Compound  Symmetry  Case  Functional  Remark  Result  observed
glassy Al$_{2}$O$_{3}$-MgO (41.8 mol% Al$_{2}$O$_{3}$, balance MgO)  -  -  r2SCAN+rVV10  a learned potential made the glass  density ρ 3.010 g cm⁻³; modulus of elasticity in tension 143.207 GPa; average coordination number of the cations 4.561; bond length (mean) 1.895 Å; ΔE$_{form}$ -3.123 eV/atom  -
AlCu$_{2}$IrSc$_{4}$  R-3m  -  DFT (r2SCAN)  -  interband part of Im ε(ω) at a photon energy of 3 eV 11; interband part of Im ε(ω) at a photon energy of 5 eV 11  -
FeMgSiO$_{4}$  Pnma  -  r2SCAN+U  -  average on-site IFC (Mg) 151 N/m; average on-site IFC (Fe) 169 N/m; average on-site IFC (Si) 727 N/m; average on-site IFC (O) 283 N/m  -
NbW2Mo  F-43m  -  hybrid DFT (HSE06)  -  softest optical mode frequency at q = 0 (negative if unstable) 187.7 cm^-1  -
NbSiC  P4/nmm  -  hybrid DFT (HSE06)  doubtful: it includes the strain energy of another functional's geometry  formation energy from the elements -0.09 eV/atom  -
Ni$_{2}$LaCa  R3m  -  r2SCAN+rVV10  metallic, and in good metals electrons carry most of the heat  B/G 2.63; v$_{l}$ 3.46 km/s; transverse acoustic velocity 1.74 km/s; v$_{m}$ 1.95 km/s; Debye temp. 197 K; minimum lattice thermal conductivity κ$_{min}$ 0.45 W/mK  -
ordered Sr$_{0.5}$Ca$_{0.5}$Te$_{0.5}$Se$_{0.5}$  R3m  tellurium vacancy (V$_{\mathrm{Te}}$)  r2SCAN+rVV10 with HSE06 band edges  further charges may be stable  zero-phonon line for electron capture in charge state +2 1.28 eV; Franck–Condon relaxation energy on electron trapping by the +2 charge state 0.44 eV; mean phonon energy of the q → q − 1 electron-capture transition with q = +2 17 meV; lower limit on the Huang–Rhys factor for electron capture by a center of charge +2 25.5; classical barrier height E$_{b}$ for radiationless electron capture at defect charge +2 0.40 eV; PL peak position for radiative electron capture by the +2 charge state 0.84 eV  -
Ag$_{3}$SrSi  P4/nmm  -  DFT (r2SCAN)  -  shortest Ag–Si distance 2.51 Å; shortest Sr–Ag distance 3.28 Å  -
Cu$_{5}$Pd$_{7}$Y  Imm2  -  DFT (r2SCAN)  -  ħω_p 3.90 eV; rms band velocity at the Fermi level 5.50 ×10⁵ m/s; ρ·λ 18.9 ×10⁻¹⁶ Ω m²; smallest intraband plasma frequency 3.66 eV; maximum plasma energy ħω_p 4.32 eV; ρλ product along the best axis 15.5 ×10⁻¹⁶ Ω m²  -
ScCuBaSe$_{3}$  Cmcm  -  DFT (r2SCAN)  -  normalized first moment of the occupied Se 4p projected density of states about the VBM -3.00 eV  -
cubic Nb6 Pt1 V1  Pm-3, #200  -  DFT (r2SCAN)  -  reflectivity at 450 nm 61 %; reflectivity at 550 nm 67 %; reflectivity at 633 nm 67 %; reflectivity at 650 nm 67 %  -
Rh$_{2}$BiTe$_{3}$  P-3m1  -  r2SCAN+rVV10  -  reflectivity at 450 nm 55 %; reflectivity at 550 nm 55 %; reflectivity at 633 nm 54 %; reflectivity at 650 nm 54 %  -
AgBS$_{2}$  I-42d  -  DFT (r2SCAN)  -  hole effective mass in the ab plane 0.87 m₀; m$_{h}$* (∥ c) 1.8 m₀  -
KSrDyWO6  F-43m  -  hybrid DFT (HSE06)  4f levels left out  theoretical band gap 3.97 eV  -
alpha-dibismuth trimolybdenum dodecaoxide  -  substitutional carbon impurity at the oxygen site (C$_{\mathrm{O}}$), 4e position (0.38, 0.21, 0.43), grown under conditions most conducive to this defect  r2SCAN with HSE06 band edges  -  formation energy E$_{f}$ of the defect with charge +4 for a Fermi level at the top of the valence band -3.67 eV; formation energy E$_{f}$ of the defect with charge +1 for a Fermi level at the top of the valence band 3.70 eV; formation energy E$_{f}$ of the defect with charge 0 for a Fermi level at the top of the valence band 6.19 eV; formation energy E$_{f}$ of the defect with charge -1 for a Fermi level at the top of the valence band 8.96 eV; formation energy E$_{f}$ of the defect with charge -2 for a Fermi level at the top of the valence band 11.29 eV  -
GaRuCoMn  F-43m  -  DFT (r2SCAN)  -  interband part of Im ε(ω) at a photon energy of 0.5 eV 55; interband part of Im ε(ω) at a photon energy of 0.75 eV 30; interband part of Im ε(ω) at a photon energy of 1 eV 27; interband part of Im ε(ω) at a photon energy of 1.25 eV 28; interband part of Im ε(ω) at a photon energy of 1.5 eV 26; interband part of Im ε(ω) at a photon energy of 2 eV 27  -
Ag$_{2}$N$_{4}$H$_{12}$SO$_{4}$  P-42$_{1}$c  -  r2SCAN+rVV10  -  energy spacing of the two uppermost valence bands 0.00 eV  -
Sn$_{2}$Sc$_{2}$Y$_{2}$C  I4/mmm  -  DFT (r2SCAN)  -  4d-projected local density of states at the Fermi level per eV per yttrium atom 0.083; 3d-projected local density of states at the Fermi level per eV per scandium atom 0.042; 5s-projected local density of states at the Fermi level per eV per tin atom 0.001; 5p-projected local density of states at the Fermi level per eV per tin atom 0.012; 2p-projected local density of states at the Fermi level per eV per carbon atom 0.005  -
cubic perovskite potassium cobalt trifluoride  -  -  r2SCAN+U  -  Néel temperature 137 K; magnetic ordering temperature in the mean-field approximation 193 K; paramagnetic Curie temperature θ$_{p}$ -207 K; bandwidth of spin-wave excitations 33 meV; speed of the fastest magnons 12 km/s  Néel temperature 114 K (cubic perovskite), Curie-Weiss temperature -125 K
Na2PtCuSn2  P21/c  -  DFT (r2SCAN)  -  formation energy from the elements -0.31 eV/atom  -
a-Al$_{0.6}$Mg$_{0.4}$O$_{0.95}$N$_{0.24}$ on top of 4H-SiC  -  -  r2SCAN with hybrid band edges  a learned potential made the glass  valence-band offset ΔE$_{v}$ (barrier for holes from the semiconductor into the insulator) 1.833 eV  -
ordered Hg$_{0.4}$Zn$_{0.6}$Te  I-4m2  -  DFT-PBEsol  without LO-TO splitting  top zone-centre optical mode 185 cm^-1  -
scheelite lithium yttrium fluoride  -  for T = 600 K  DFT (r2SCAN)  -  phonon thermal conductivity along the a axis 2.7 W/mK; κ$_{L}$ along b 2.7 W/mK; c-axis phonon thermal conductivity k$_{ph}$ 3.5 W/mK  -
Na6SrBi2Mg2HgO12  P2  temperature: 300  Boltzmann equation in PET-MAD, on a structure that the potential relaxed and DFT didn't  -  average phonon thermal conductivity at 300 K from Boltzmann transport with an ML potential 1.46 W/mK; κ$_{L}$ along the highest-κ$_{L}$ direction (BTE, MLIP, 300 K) 1.69 W/mK; κ$_{L}$ along the lowest-κ direction at 300 K (MLIP, BTE) 1.31 W/mK; κ$_{L}$,max/κ$_{L}$,min at 300 K (MLIP, BTE) 1.30; average lattice thermal conductivity without isotope scattering at 300 K from the Boltzmann transport equation with a machine-learned interatomic potential 1.46 W/mK; MLIP-predicted mean relative line width of the phonon modes at 300 K from the Peierls-Boltzmann equation 4.40 %  -